Computed values

Within LDA, Ba₄SO₃ (space group Pm-3m) (remark: doubtful: the cell and its end members may not have kept one structure) is found to have a ΔH_mix relative to BaS (Fm-3m) and BaO (Fm-3m) of 205.2 meV per atom.